When ZnAuCaBa (Amm2) is calculated with r²SCAN, the cell volume (8 atoms) is 244.6 Å³. We ran LDA on SrBaSbI (R3m) and found that its cell volume (hexagonal axes, 12 atoms) is 473.3 Å³ and its volume per atom is 39.44 Å³.